1. B-terminated ScB2 (11−21)/W (110) interface: r2SCAN+rVV10 interface separation energy 5.25 J m-2, min(W_sep, 2γ_metal) 5.25 J m-2, wetting angle 70 degrees, separation between the metal and substrate slabs 1.53 Å
2. CdCuAgGeSe4 (space group No. 82): r2SCAN+rVV10 dν/dP of the highest-wavenumber mode 5.7 cm-1/GPa, −∂ln ν/∂ln V for the topmost phonon mode 1.31, minimum mode Grüneisen parameter γ_min (ω ≥ 50 cm-1) -0.3, bulk modulus 62 GPa
3. amorphous Al2O3–crystalline MoRu interface: r2SCAN with HSE06 band edges (remark: a learned potential made the glass; doubtful) hole injection barrier 4.248 eV
4. V2CaBa2Si4O14 (space group No. 1): r2SCAN+U barium 5p occupation number per atom 5.9, Ba 5p-band center vs. VBM (occupied states) -12.68 eV, vanadium 3d occupation number per atom 3.2, V 3d-band center vs. VBM (occupied states) -2.29 eV, silicon 3p occupation number per atom 0.9, Si 3p-band center vs. VBM (occupied states) -6.83 eV
5. BiIn2Ni6Sb (space group No. 187), neutral In vacancy defect (Vac_In), cell size N_atoms = 30: PBEsol+DMFT maximum long-time d-shell magnetic moment in the paramagnetic phase 0.147 μ_B, largest equal-time local magnetic moment of any d shell 0.993 μ_B
6. MoSeS (space group No. 187), antisite S on the Mo sublattice (S_Mo), Wyckoff 1d, x = 1/3, y = 2/3, z = 0.5: r2SCAN+rVV10 with HSE06 band edges (0/1+) charge transition level above the VBM 0.28 eV, (0/1+) charge transition level below the CBM 0.70 eV, (1-/0) charge transition level above the VBM 0.89 eV, (1-/0) charge transition level below the CBM 0.09 eV
7. Au2Ni2ZrHfSi4 (space group No. 115), (1,1) superlattice: r2SCAN atomic volume 15.2 Å^3/atom
8. CuCeSe2 (space group No. 14): r2SCAN Vzz(Cu) 1.64 ×10²¹ V/m², asymmetry parameter η of the Cu EFG tensor 0.10, Cu quadrupolar coupling constant CQ (absolute value) 8.74 MHz, highest ν_NQR(Cu) 4.38 MHz
9. wurtzite AlN (space group No. 186), Cr-for-Al substitution (Cr_Al): r2SCAN with HSE06 band edges emission linewidth at 300 K for hole capture by the 0 charge state 0.62 eV
10. Nb2W2Te5Se3 (space group No. 6): BEEF-vdW (remark: doubtful: it includes the strain energy of another functional's geometry) E_form -0.36 eV/atom
11. AlZnPdRh (space group No. 99), at 6 GPa: PBEsol lowest zone-center optical phonon frequency (negative if imaginary) 135.2 cm⁻¹
12. OsThH6 (space group No. 166), under biaxial strain of +2% in the (10-10) plane: r2SCAN lowest zone-center optical phonon frequency (negative if imaginary) 53.53 cm⁻¹, mean electronic dielectric constant ε∞ 8.111, directionally averaged long-wavelength refractive index 2.848
13. Mo6Nb5Zr (space group No. 71): r2SCAN average Zr Bader charge 1.12 e, average Nb Bader charge 0.55 e, average Mo Bader charge -0.64 e
14. AuPO4 (space group No. 82): r2SCAN + spin-orbit coupling SOC-induced valence-band spin splitting 150 meV, CB spin splitting 16 meV, spin-splitting strength α in the conduction band 0.14 eV Å
15. ZnCoGeO4 (space group P4122): r2SCAN+U nearest-neighbour Ge–O distance 1.87 Å, nearest-neighbour Co–O distance 1.98 Å, nearest-neighbour Zn–O distance 2.04 Å
16. GaBaF6 (space group No. 166): r2SCAN C11 84.6 GPa, C12 68.9 GPa, C13 30.4 GPa, C33 119 GPa, C44 18.3 GPa, C14 -8.8 GPa
17. Ca2Rb3H7 (space group No. 139): r2SCAN E_form -0.46 eV/atom
18. WTaSe3S (space group No. 6), under biaxial strain of -0.75% in the (001) plane: rVV10 atomic volume 21.0 Å^3/atom
19. AuGeTe (space group No. 29): r2SCAN E_form -0.03 eV/atom
20. MnBeCsSe3 (space group No. 63): r2SCAN+rVV10 atomic volume 25.0 Å^3/atom
21. Pr2NCl3 (space group No. 72): r2SCAN E_form -2.41 eV/atom
22. ordered Cd0.2Hg0.8Se (space group No. 82): r2SCAN atomic volume 29.4 Å^3/atom
23. Ca2ScRuO6 (space group C2/m): HSE06 unit-cell parameter a 9.487 Å, b-axis lattice constant 5.538 Å, unit cell dimension c 5.534 Å, calculated density 4.492 g/cc, average nearest-neighbor distance ⟨dNN⟩ 2.028 Å, angle between the a and c axes of the conventional cell 125.0 degrees
24. Rb2PtC4N4(001) slab (space group No. 74), 2 N termination above a half layer of Rb and 2 C, from the bulk band edges: HSE06 valence band maximum below the vacuum level 6.97 eV
25. Al3In2As3P2 (space group No. 44), at 8 GPa: PBEsol calculated lowest direct band-gap energy E_dir 1.046 eV
26. ZnSr3O4 (space group No. 65), p-type transport: r2SCAN + spin-orbit coupling thermoelectric power at 300 K and a carrier density of 1e+18 cm⁻³ 667 μV K⁻¹, thermoelectric power at 300 K and a carrier density of 1e+19 cm⁻³ 470 μV K⁻¹, thermoelectric power at 300 K and a carrier density of 1e+20 cm⁻³ 283 μV K⁻¹, thermoelectric power at 300 K and a carrier density of 1e+21 cm⁻³ 134 μV K⁻¹
27. TlCs3Cl6 (space group No. 14): r2SCAN+rVV10 shifted to the HSE06 gap static refractive index n(0) 1.70, high-frequency dielectric constant 2.88, optical constant n at 589 nm 1.73, birefringence in the long-wavelength limit 0.009, birefringence at 589 nm 0.009, Abbe no. 26
28. Sc3CuN2S2 (space group No. 115): mTASK calculated VBM–CBM gap 1.67 eV
29. Mn4Fe (space group No. 87), lattice parameters set to FeNi4 values: HISS (remark: doubtful: it relaxed to a cell whose proportions differ from the given one's by over 8%) calculated VBM–CBM gap 0.00 eV
30. Cu2La3 (space group No. 127): r2SCAN volume-normalized absorption cross section of a small nanosphere in water (400–700 nm) 24 μm²/μm³, volume-normalized absorption cross section of a small nanosphere in water (700–1350 nm) 3.7 μm²/μm³
31. C2H18N8O8P2 (space group P-1): r2SCAN+rVV10 bulk modulus B0 19 GPa
32. Ba2Pb (space group Pnma): r2SCAN E_hull 0.0 meV per atom, atomization energy per atom 3.04 eV/atom, calculated density 5.88 g/cc, E_form (SOC) -0.764 eV/atom [lab value: formation enthalpy = -201 kJ/mol]